FePd4PtP in #123
functional: r2SCAN meta-GGA
elastic constant (C11): 270 GPa
elastic constant (C12): 182 GPa
elastic constant (C13): 138 GPa
elastic constant (C33): 300 GPa
elastic constant (C44): 70.7 GPa
elastic constant (C66): 115 GPa

LiPuCl6 in P-31m
functional: r²SCAN+rVV10 shifted to the HSE06 gap
refractive index at 589 nm (across c): 2.09
refractive index at 589 nm (along c): 2.40

CaSc2Rh3 in #123
functional: r2SCAN meta-GGA
mean Bader charge (Ca): 1.26 e
mean Bader charge (Sc): 1.57 e
mean Bader charge (Rh): -1.46 e

K4CdAs2 in #166
functional: HSE06 with spin–orbit coupling
undoped conductivity over relaxation time (900 K): 0.0057 ×10¹⁸ per Ω m s

rhombohedral elemental antimony in #166, (01-12) slab, Sb termination above Sb
functional: r²SCAN+rVV10
work function: 4.26 eV
measured: Sb (rhombohedral, R-3m): work function = 4.6 eV

Co2Ge in Pnma, (100) surface
functional: r2SCAN meta-GGA
work function: 4.55 eV

La2Rh2Zn in #71
functional: r2SCAN meta-GGA
absorption of a small sphere in water (400 to 700 nm): 13 μm²/μm³
absorption of a small sphere in water (700 to 1350 nm): 6.0 μm²/μm³

CuAgCdSiS2Te2 in C2
functional: r2SCAN meta-GGA
hole mass (harmonic mean over directions): 0.517 m_e
highest zone-centre vibration of the computed cell: 448.6 cm⁻¹
energy of mixing from Cu2CdSiS2Te2 and Ag2CdSiS2Te2 in the Fmm2 structure: -1.423 meV/atom